First-principles data

When Li$_{2}$MnSe$_{4}$Si (I-42m) (+1.5% biaxial strain in the (001) plane) is calculated with r²SCAN, the largest single-site spin moment (m$_{max}$) is 4.422 μ_B, the strain energy is 1.950 meV per atom and the average in-plane stress (tensile positive) is 0.860 GPa. When VRuAs (vanadium ruthenium arsenide) (P-62m) is calculated with r²SCAN, the electron occupation of the 4p subshell per arsenic atom is 3.6 and the As 4p-band center vs. E$_{F}$ (occupied states) is -4.96 eV. We ran r2SCAN with HSE06 band edges on Mg incorporated on the Dy sublattice ($\mathrm{Mg_{Dy}}$) in RbDyO$_{2}$ (rubidium dysprosium oxide) (R-3m) and found that its zero-phonon energy for electron capture at a centre of charge 0 is 3.89 eV, its relaxation energy for electron capture in charge state 0 is 1.26 eV, its mean phonon energy ħω for electron capture at q = 0 is 44 meV, its lower limit of the Huang-Rhys parameter for electron capture at q = 0 is 28.4, its classical barrier for nonradiative electron capture in the 0 charge state is 1.38 eV and its vertical emission energy for radiative electron capture by the 0 state is 2.64 eV. When C$_{22}$H$_{22}$MnN$_{8}$O$_{6}$S$_{2}$ (P-1) is calculated with r2SCAN+rVV10, the saturation magnetization is 0.092 T. We ran r2SCAN+rVV10 shifted to the HSE06 gap on C6H7AuN4 (P-1) and found that its refractive index at 589 nm for light polarized at 12° to b is 1.62, its refractive index n at 35° from [100] (λ = 589 nm) is 1.79 and its RI at 589 nm (44° from the c axis) is 1.99. When Ge$_{2}$Si$_{3}$Sn (I-4m2) (at 2 GPa) is calculated with LDA (remark: doubtful: the gap is so narrow that the bands may be crossed or inverted), the calculated energy band gap is 0.1 eV. When Ti$_{4}$O$_{5}$ (titanium oxide) (I4/m) (+3% uniaxial strain along [001], other dimensions held) is calculated with r²SCAN, the calculated energy band gap is 0.0 eV. When Ti4InBi (Cmmm) is calculated with r²SCAN, the Fermi-level DOS including spin-orbit effects is 0.77 per eV per atom.